| compound | symmetry | system | functional | remark | result | experiment |
|---|---|---|---|---|---|---|
| As4CdSn2Zn | I-4 | at a pressure of 4.5 GPa | r2SCAN meta-GGA | - | lowest zone-centre optic mode frequency (negative when imaginary) 45.08 cm-1 | - |
| Mg3O4Zn | C2/m | at a pressure of 6 GPa | DFT (PBEsol) | - | lowest zone-centre optic mode frequency (negative when imaginary) 164.2 cm-1; mean phonon thermal conductivity κ_ph at a temperature of 300 K 17.82 W/m-K; average κ_L at 300 K (isotopically pure) 18.74 W/m-K | - |
| CuAu-ordered GaInSb2 | P-4m2 | - | DFT (PBEsol) | - | lowest zone-centre optic mode frequency (negative when imaginary) 42.14 cm-1; mean phonon thermal conductivity κ_ph at a temperature of 300 K 12.23 W/m-K; lattice contribution to the thermal conductivity normal to the c axis at 300 K 12.49 W/m-K; lattice thermal conductivity in the c direction at 300 K 11.70 W/m-K; average κ_L at 300 K (isotopically pure) 12.33 W/m-K | Ga0.5In0.5Sb (alloy, F-43m): thermal conductivity 0.053 W/(cm K), or 5.3 W/(m K) (polycrystal, 300 K) |
| S4Te3Y4 | C2/m | - | r2SCAN meta-GGA | - | lowest zone-centre optic mode frequency (negative when imaginary) 14.22 cm-1; direction-averaged optical dielectric constant 7.440; isotropically averaged refractive index n(λ → ∞) 2.728 | - |
| AgCeO | P4/nmm | - | MACE-MPA-0 (machine-learned potential) | - | lowest zone-centre optic mode frequency (negative when imaginary) 55.31 cm-1 | - |
| C3Lu2N6 | R-3c | - | DFT (PBEsol) | - | lowest zone-centre optic mode frequency (negative when imaginary) 53.15 cm-1; direction-averaged optical dielectric constant 3.949; isotropically averaged refractive index n(λ → ∞) 1.987; n_e − n_o 0.614 | - |
| δ-AuSn | P6_3/mmc | [1-100] axis strained uniaxially by +2% | HISS | - | lowest zone-centre optic mode frequency (negative when imaginary) 50.50 cm-1 | - |
| FeIr4 | R-3m | - | r2SCAN meta-GGA | - | lowest zone-centre optic mode frequency (negative when imaginary) 59.62 cm-1 | - |
| CCdN2 | R-3m | +1.5% equibiaxial strain in (11-20) | r2SCAN meta-GGA | - | lowest zone-centre optic mode frequency (negative when imaginary) 172.8 cm-1; mean phonon thermal conductivity κ_ph at a temperature of 300 K 6.391 W/m-K; lattice contribution to the thermal conductivity normal to the c axis at 300 K 5.104 W/m-K; lattice thermal conductivity in the c direction at 300 K 8.964 W/m-K; average κ_L at 300 K (isotopically pure) 6.441 W/m-K | - |
| Al2Mg2SeTe4 | P-3m1 | under uniaxial strain of +1% in the [1-100] direction, other dimensions fixed | rVV10 | - | lowest zone-centre optic mode frequency (negative when imaginary) 26.88 cm-1 | - |
| CCa2IrZn | P4/mmm | - | vdW-DF-cx | - | lowest zone-centre optic mode frequency (negative when imaginary) -25.00 cm-1 | - |
| AlCdGa2La | I-4m2 | - | DFT (PBEsol) | - | lowest zone-centre optic mode frequency (negative when imaginary) 54.56 cm-1; phonon-limited basal-plane resistivity at 300 K 32.66 μΩ cm; phonon-limited electrical resistivity ρ_c at 300 K 24.79 μΩ cm; electron-phonon coupling strength λ 0.413; electronic mean free path ℓ at 300 K 6.704 nm | - |
| AsCl6K2Tl | R3 | -0.8% equibiaxial strain in (11-20) | DFT (PBEsol) | - | lowest zone-centre optic mode frequency (negative when imaginary) 49.11 cm-1 | - |
| BiGeSeTe2 | C2 | +1% equibiaxial strain in (001) | DFT-LDA | - | lowest zone-centre optic mode frequency (negative when imaginary) 22.30 cm-1 | - |
| AgF6Sb | R-3 | at a pressure of 12 GPa | DFT (PBEsol) | doubtful | lowest zone-centre optic mode frequency (negative when imaginary) 65.57 cm-1; direction-averaged optical dielectric constant 2.942; isotropically averaged refractive index n(λ → ∞) 1.715 | - |
| CMgMoNi2 | P4/mmm | - | DFT (PBEsol) | - | lowest zone-centre optic mode frequency (negative when imaginary) 118.9 cm-1 | - |